Calculated properties

When MgPt2P [Pnma] is calculated with r2SCAN meta-GGA, the interband ε_2 at 0.5 eV is 43, the interband ε_2 at 0.75 eV is 25, the interband ε_2 at 1 eV is 26, the interband ε_2 at 1.25 eV is 23, the interband ε_2 at 1.5 eV is 18 and the interband ε_2 at 2 eV is 11.
When Ia-3 La2O3(110) on Pn-3m SiC2N4(110) is calculated with r2SCAN+rVV10 with HSE06 band edges, the VBO (film − the substrate) is 0.98 eV and the CBO (film − the substrate) is 0.32 eV.
We ran r2SCAN+rVV10 on IrBr2Cl2 [P2/m] and found that its occupation n_5d per Ir atom is 7.3, its occupied Ir 5d band centre relative to E_F is -3.08 eV, its occupation n_4p per Br atom is 5.1, its occupied Br 4p band centre relative to E_F is -2.81 eV, its occupation n_3p per Cl atom is 5.3 and its occupied Cl 3p band centre relative to E_F is -3.12 eV.
When Li on Be's site next to Li on Be's site in wurtzite BeO [P63mc] is calculated with HSE06 hybrid DFT, the double acceptor level (2-/-) above E_v is 2.14 eV and the double acceptor level (2-/-) below E_c is 7.44 eV.
When Rb2Al2Sb2O7 [P-3m1] is calculated with r2SCAN meta-GGA, the B/G is 1.94, the speed of longitudinal sound waves is 4.58 km s⁻¹, the transverse acoustic velocity is 2.53 km s⁻¹, the average acoustic velocity is 2.82 km s⁻¹, the Debye temperature T_D is 320 K and the minimal lattice thermal conductivity (k_min) is 0.78 W/mK.
We ran r2SCAN+rVV10 on a Sn(100) coating on Al2O3(01−12) (corundum type) (remark: this method failed a lab check: a work of adhesion's change between two substrates) and found that its work of interfacial separation per unit area is 0.560 J/m^2, its effective work of adhesion min(W_sep, 2γ_metal) is 0.555 J/m^2 and its contact angle θ is 93.7 deg. Experimentally, Sn on Al2O3 has a work of adhesion of 0.204 J/m² (liquid metal, at metal's melting point).
When electron carriers in Na2S·5H2O [Cmcm] is calculated with r2SCAN + spin-orbit coupling, the maximum PF/τ at room temperature is 2.7 ×10¹⁰ W/(m K² s), the maximum PF/τ at 600 K is 7.5 ×10¹⁰ W/(m K² s) and the maximum PF/τ at 900 K is 14 ×10¹⁰ W/(m K² s).
We ran r2SCAN + spin-orbit coupling on Co2NiZnC [P4/mmm] and found that its Co orbital moment for magnetization along the a axis is 0.053 μB.
When OsSn2 [I4/mcm] (-3% strain applied along the [100] axis) is calculated with r2SCAN meta-GGA, the mean density of states in a window of roughly ±0.2 eV centred on E_F is 0.628 states/eV per atom, the total energy per atom referenced to zero strain is 11.78 meV/atom and the uniaxial stress (tension positive) is -6.562 GPa.
We ran HSE06 + spin-orbit coupling on holes in YRhTe [F-43m] and found that its Seebeck coefficient at room temperature and a carrier concentration of 1e+18 cm⁻³ is 361 μV/K, its Seebeck coefficient at room temperature and a carrier concentration of 1e+19 cm⁻³ is 180 μV/K and its Seebeck coefficient at room temperature and a carrier concentration of 1e+20 cm⁻³ is 64 μV/K.
When Rb3LaCl6 [R-3] is calculated with WC (remark: doubtful), the hole effective mass (harmonic mean over directions) is 4.787 mₑ.
We ran r2SCAN+rVV10 with HSE06 band edges on an iron-for-zinc substitution in chalcopyrite ZnSiSb2 (under the most favorable growth conditions for the defect) and found that its defect formation energy of the +1 charge state for E_F at the valence band edge is 2.23 eV, its defect formation energy of the 0 charge state for E_F at the valence band edge is 2.08 eV, its defect formation energy of the -1 charge state for E_F at the valence band edge is 2.54 eV and its defect formation energy of the -2 charge state for E_F at the valence band edge is 4.05 eV.
We ran r2SCAN+rVV10 with HSE06 band edges on V on Zn's site in CdZn4Te4S [Imm2] (site 4d at 0 0.41 0.05) (remark: further charges may be stable) and found that its luminescence band width at room temperature for capture of an electron by the defect with charge +1 is 0.28 eV.
When cubic Ca(111) on rhombohedral LiRhO2(0001) is calculated with r2SCAN+rVV10 (remark: this method failed a lab check: work of separation), the interface separation energy is 1.72 J/m^2.
When Sr2Pt5B2 [P4/mmm] is calculated with DFT-LDA, the calculated density is 12.73 g/cm3, the formation energy with respect to competing phases is 199 meV/atom and the electronic DOS g(E_F) is 0.32 per eV per atom.
When V2S3 [P-1] is calculated with r2SCAN meta-GGA, the volume is 17 Å^3/atom.
We ran r2SCAN meta-GGA on HgWO4(110) [C2/c] (a half-occupied layer of Hg termination above O) and found that its lowest empty surface level below the bottom of the conduction band is 0.13 eV and its mean in-plane tensile surface stress is 1.1 N/m.
When Ag5Os2Cl12 [P-1] is calculated with r2SCAN+rVV10, the Drude plasma frequency is 0.96 eV, the r.m.s. Fermi speed is 1.62 ×10⁵ m/s, the interconnect figure of merit ρλ is 89.4 ×10⁻¹⁶ Ω m², the minimum plasma frequency is 0.48 eV, the max. plasma freq. is 1.46 eV and the product of bulk resistivity and mean free path (ρ_0λ) along the optimal axis is 40.6 ×10⁻¹⁶ Ω m².
When HfTiMnIr [F-43m] is calculated with r2SCAN meta-GGA, the hafnium 5d density of states at the Fermi energy per eV per hafnium atom is 0.13, the titanium 3d density of states at the Fermi energy per eV per titanium atom is 0.17, the manganese 3d density of states at the Fermi energy per eV per manganese atom is 0.16 and the iridium 5d density of states at the Fermi energy per eV per iridium atom is 0.046.
When Li2CuP2O7 [C2/c] is calculated with r2SCAN+U, the average spin moment per Cu atom including induced moments is 1 μB.
When CuGaAl [F-43m] is calculated with r2SCAN meta-GGA, the density of states at the Fermi energy is 0.25 per eV per atom.
We ran r2SCAN+rVV10 on NaGeN [P63mc] and found that its volume is 14 Å^3/atom.
When C24H18N6 [P-1] is calculated with r2SCAN meta-GGA, the r2SCAN E_g w/o SOC is 0.20 eV.
We ran HSE06 hybrid DFT on Cd3Zn4SSe6 [Cm] (+1.5% strain applied along the [010] axis) and found that its a-axis lattice constant is 13.72 Å, its b lattice parameter is 4.175 Å, its c lattice constant is 12.33 Å, its calculated density is 5.217 g/cm3, its mean NN distance is 2.488 Å and its shortest center-to-vertex distance in the Se coordination polyhedron is 2.456 Å.
When Si2ZrTiO8 [Imm2] is calculated with HISS, the calculated minimum direct band gap is 4.572 eV.
We ran r2SCAN+rVV10 on CsLiZrSe3 [P21/m] and found that its electron m* (∥ b) is 0.35 mₑ and its electron mass parallel to the a-axis is 3.7 mₑ.
When the complex formed by a lanthanum-for-hafnium substitution and a sulfur-for-oxygen substitution in monoclinic HfO2 is calculated with HSE06 hybrid DFT (remark: La_Hf–S_O(+5) may not be converged; the host may rearrange around La_Hf–S_O(+3); the host may rearrange around La_Hf–S_O(+5); a level of La_Hf–S_O may be missing), the transition level (3+/5+) above E_v is 1.15 eV and the transition level (3+/5+) below E_c is 4.54 eV.
When C4H6CuN8 [P21/c] is calculated with r2SCAN+rVV10 shifted to the HSE06 gap, the RI (long-wavelength limit) is 1.71, the high-frequency relative permittivity is 2.92, the refractive index at 589 nm is 1.74, the birefringence Δn at long wavelengths is 0.453, the birefringence Δn at 589 nm is 0.488 and the Abbe number (ν_d) is 35.
When ScSnSe3 [Cmc21] is calculated with r2SCAN + spin-orbit coupling (remark: The undoped crystal's own electrons and holes change the coefficient by 10 μV/K or more up to 10²¹ per cm³ at 300 K, up to 10²¹ at 600 K and up to 10²¹ at 900 K, and the second set's often at heavier doping and lower temperature too. Those values, of which some even have their sign reversed, hang on the overlap, and on giving electrons and holes the same relaxation time. r2SCAN can close a real gap. HSE06 gives these bands no gap), the a-axis electrical conductivity per relaxation time σ/τ of the undoped material at room temperature is 120 ×10¹⁸ per Ω m s, the a-axis electrical conductivity per relaxation time σ/τ of the undoped material at 600 K is 120 ×10¹⁸ per Ω m s, the a-axis electrical conductivity per relaxation time σ/τ of the undoped material at 900 K is 120 ×10¹⁸ per Ω m s, the intrinsic b-axis conductivity per unit relaxation time (σ_b/τ) at room temperature is 4.0 ×10¹⁸ per Ω m s, the intrinsic b-axis conductivity per unit relaxation time (σ_b/τ) at T = 600 K is 4.0 ×10¹⁸ per Ω m s and the intrinsic b-axis conductivity per unit relaxation time (σ_b/τ) at T = 900 K is 4.1 ×10¹⁸ per Ω m s.
We ran PET-OMat-S (machine-learned potential) on V3NbC2N2 [Pmm2] and found that its volume is 10 Å^3/atom.
We ran r2SCAN+rVV10 on amorphous germanium-oxygen (33.3 at.% Ge and 66.7 at.% O) (remark: a learned potential made the glass) and found that its mass density (ρ) is 3.70 g/cm3.
When LuNb2Al4 [I4/mmm] ((001)-plane biaxial strain: +1%) is calculated with AM05, the calculated bandgap is 0.0 eV.